Calculated properties

Formula, Symmetry, System, Functional, Result
Hf3Pd4P3, Pnma, "(100) surface, outermost layer HfP, subsurface Hf", DFT (r2SCAN), specific surface energy 1.88 J m⁻²
TlPbGaF6, P312, -, hybrid DFT (HSE06), computed smallest direct gap 5.90 eV; computed band gap including spin-orbit coupling 5.12 eV; computed Eg^dir (with SOC) 5.55 eV